Simulation summary

According to diffusion Monte Carlo on cohesion (with LDA's fixed nodes), O11 Y2 Zr4 in C2/m has a diffusion Monte Carlo cohesive energy of 7.57 eV/atom. According to diffusion Monte Carlo on cohesion (with LDA's fixed nodes), Zr2SbON3 in P-3m1 has a diffusion Monte Carlo cohesive energy of 5.90 eV/atom.